DFT results

Compound  Space group  Functional  Cell volume (hexagonal axes) [Å³]  Number of formula units Z  Volume per atom [Å³]
La2WO6  R-3  DFT (PBE)  556.0  3  20.59